Compound  Space group  Case  Theory  Remark  Result
CuLa$_2$SbS$_5$  Pnma, no. 62  -  r2SCAN+rVV10  -  magnetic moment 0.00 μB/atom
Chevrel-phase Mo$_6$YS$_8$  -  (11$\bar{2}$0) face, outermost layer a half-occupied layer of S, subsurface a half-occupied layer of S and Mo  r2SCAN  -  tensile surface stress τ averaged over in-plane directions 1.1 N/m
ZrLiSe$_2$  P$\bar{3}$m1, no. 164  -0.75% uniaxial strain along [0001]  HSE06  -  lowest zone-centre optic mode frequency (negative when imaginary) 146.8 cm⁻¹
MgSrF$_4$  Cmc2$_1$, no. 36  Li$_\text{Mg}$, in the growth that favours it most  r2SCAN with HSE06 band edges  further charges may be stable  formation energy at the VBM for charge state 0 0.69 eV; formation energy at the VBM for charge state -1 3.53 eV
Al$_2$MgS$_4$  Pnma, no. 62  Al$_\text{S}$, site 4c at 0.07 0.25 0.77  r2SCAN with HSE06 band edges  further charges may be stable  charge-state transition level (2+/3+) referenced to the VBM 1.86 eV; charge-state transition level (2+/3+) under the CBM 2.20 eV; charge-state transition level (1+/2+) referenced to the VBM 2.07 eV; charge-state transition level (1+/2+) under the CBM 1.99 eV; charge-state transition level (0/1+) referenced to the VBM 2.87 eV; charge-state transition level (0/1+) under the CBM 1.19 eV
WAl$_2$O$_6$  Pbcn, no. 60  -  r2SCAN+U  -  average volume per atom 9.5 Å3/atom
BiGaPd$_6$  P4/mmm, no. 123  -  r2SCAN  -  Pd 4d partial density of states at the Fermi level per eV per Pd atom 0.30; Ga 4s partial density of states at the Fermi level per eV per Ga atom 0.087; Ga 4p partial density of states at the Fermi level per eV per Ga atom 0.039; Bi 6s partial density of states at the Fermi level per eV per Bi atom 0.004; Bi 6p partial density of states at the Fermi level per eV per Bi atom 0.10
Au$_2$IrMg$_3$  P4/mmm, no. 123  -  r2SCAN  -  average volume per atom 16.5 Å3/atom